Computed values

| formula | symmetry | theory | quasiparticle weight at the valence band maximum | quasiparticle renormalization factor Z at the CBM |
|---|---|---|---|---|
| GaNi2Hf2Sb | I-42d | GW (G0W0 from r²SCAN) | 0.77 | 0.73 |
| NaLaC2O6 | Pmc2_1 | GW (G0W0 from r²SCAN) | 0.79 | 0.82 |
| Sr2CuTeO6 (strontium copper tellurate) | I4/m | GW (G0W0 from r²SCAN) | 0.68 | 0.66 |
| orthorhombic CuGeO3 | Pmma | GW (G0W0 from r²SCAN) | 0.71 | 0.67 |
| RhBiTeO6 | P-31c | GW (G0W0 from r²SCAN) | 0.74 | 0.79 |
| RhPtBaO6 | P312 | GW (G0W0 from HSE06) | 0.69 | 0.67 |
| K2PtAs2 | Cmcm | GW (G0W0 from HSE06) | 0.75 | 0.78 |
| CdCuAgGeSe4 | I-4 | GW (G0W0 from HSE06) | 0.75 | 0.78 |